Calculated properties

Q: What does r2SCAN meta-GGA give for delafossite ScCuO2 in R-3m?
A: The volume of the unit cell (hexagonal axes) is 152.5 Å³ and the number of atoms in the cell is 12.